{"compound": "S4Br2O15", "space_group": "P1, No. 1", "method": "r2SCAN+rVV10", "formation energy [eV per atom]": -0.86}
{"compound": "Ba2Cm(BO3)2Cl", "space_group": "P21/m", "method": "r2SCAN", "field gradient Vzz (Cl) [×10²¹ V/m²]": -1.45, "field gradient's asymmetry (Cl)": 0.70, "quadrupole coupling size (Cl) [MHz]": 2.87, "highest NQR line (Cl) [MHz]": 1.55}
{"compound": "WNi2", "space_group": "Immm, No. 71", "method": "r2SCAN", "density [g/cm³]": 13.77, "mean distance to the nearest neighbour [Å]": 2.531, "lattice constant a [Å]": 2.632, "lattice constant b [Å]": 3.606, "lattice constant c [Å]": 7.653, "mean distance from the W site to its 12 nearest neighbours [Å]": 2.581}
{"compound": "Mg(NO3)2·2H2O", "space_group": "P2_1/c, No. 14", "system": "holes", "method": "r2SCAN with spin–orbit coupling", "remark": "The holes are so heavy that they may hop rather than move in bands, which the calculation assumes", "Seebeck coefficient at 600 K (doping 1e+18 per cm³) [μV/K]": 851, "Seebeck coefficient at 600 K (doping 1e+19 per cm³) [μV/K]": 652, "Seebeck coefficient at 600 K (doping 1e+20 per cm³) [μV/K]": 454, "Seebeck coefficient at 600 K (doping 1e+21 per cm³) [μV/K]": 254}
{"compound": "TlZnSbCl6", "space_group": "P312", "method": "HSE06", "computed least direct gap [eV]": 3.83, "computed band gap with spin-orbit coupling [eV]": 3.56, "computed least direct gap with spin-orbit coupling [eV]": 3.71}
{"compound": "LiTiO2", "space_group": "I4_1/amd, No. 141", "method": "PBEsol+DMFT at 600 K with a fixed double counting", "magnetic ions' share of the states at the poorer edge of the gap by DMFT, taken as 0 if there is no gap or a wide band sets it [%]": 0.00}
{"compound": "Sr2NdCu2GaO7", "space_group": "Ima2, No. 46", "method": "r2SCAN", "elastic constant (C11) [GPa]": 190, "elastic constant (C12) [GPa]": 81.1, "elastic constant (C13) [GPa]": 75.0, "elastic constant (C22) [GPa]": 224, "elastic constant (C23) [GPa]": 84.2, "elastic constant (C33) [GPa]": 247}
{"compound": "C3H6ClN3O4", "space_group": "Cmc21", "method": "r2SCAN+rVV10", "bulk modulus [GPa]": 20}